orthorhombic Zr4BN3 (Cmmm, no. 65); r²SCAN; mass per unit volume 6.84 g/cm^3; decomposition energy (negative if stable) 44 meV/atom; cohesive energy 7.06 eV/atom; D(E_F) 0.25 per eV per atom
VMnH4 (I41/amd); r²SCAN; mass per unit volume 4.49 g/cm^3; decomposition energy (negative if stable) 6 meV/atom; cohesive energy 3.04 eV/atom; D(E_F) 0.16 per eV per atom
tetragonal Ba2Ag3In4Al (P-4m2, no. 115); r²SCAN; mass per unit volume 6.72 g/cm^3
amorphous B0.69Si0.22Ge0.09O1.655; r²SCAN+rVV10 (remark: a learned potential made the glass); mass density ρ_m 2.115 g/cm^3; Young's modulus E 27.165 GPa; average number of nearest neighbors per cation 3.319; avg. bond length 1.477 Å; formation energy per atom (E_form) -2.534 eV/atom
amorphous Sn68Zn32 oxide; r²SCAN+rVV10 (remark: a learned potential made the glass); dens. 6.30 g/cm^3
orthorhombic LiGaS2; r²SCAN; mass per unit volume 2.91 g/cm^3; decomposition energy (negative if stable) -103 meV/atom; cohesive energy 3.77 eV/atom [experiment: density = 2.94 g/cm³ (calculated X-ray density)]
orthorhombic PtGe2 (Pnnm, no. 58); r²SCAN; mass per unit volume 10.64 g/cm^3; decomposition energy (negative if stable) 16 meV/atom; cohesive energy 4.80 eV/atom; D(E_F) 0.34 per eV per atom
Mg2NiRh5B2 (P4/mbm); r²SCAN; mass per unit volume 8.58 g/cm^3